Computed values

- TiO2 (titanium(IV) oxide) in I4/mmm: r2SCAN energy separation between the two highest valence bands 0.47 eV
- HfCuNS in R-3m: r2SCAN energy separation between the two highest valence bands 0.00 eV
- K3NdTb2Te6 in C2/m: r2SCAN+rVV10 energy separation between the two highest valence bands 0.00 eV
- CaTaO2N (calcium tantalum oxynitride) in Pmc21: r2SCAN energy separation between the two highest valence bands 0.16 eV
- BaCu2S2 in I41/amd: r2SCAN energy separation between the two highest valence bands 0.00 eV
- C9H12LiNO3 in P-1: r2SCAN+rVV10 energy separation between the two highest valence bands 0.06 eV
- Mg4N2S in Cmcm: r2SCAN energy separation between the two highest valence bands 0.00 eV
- C13H16BF2NO3 in P1: r2SCAN+rVV10 energy separation between the two highest valence bands 0.09 eV
- monoclinic potassium hexabromostannate(IV): r2SCAN+rVV10 energy separation between the two highest valence bands 0.00 eV
- N8H8NaRhO12 in Fm-3: r2SCAN energy separation between the two highest valence bands 0.00 eV
- Li4SrBr6 in Cmcm: r2SCAN energy separation between the two highest valence bands 0.00 eV
- AgCu2PSe4 in I-42m: r2SCAN energy separation between the two highest valence bands 0.05 eV
- HgNaPS4 in I-4: r2SCAN+rVV10 energy separation between the two highest valence bands 0.24 eV
- ZnTlLiF4 in P21/m: r2SCAN energy separation between the two highest valence bands 0.00 eV
- Zn2MoO7Se in P21: r2SCAN energy separation between the two highest valence bands 0.00 eV
- C3H14Cl5N in Cc: r2SCAN+rVV10 energy separation between the two highest valence bands 0.00 eV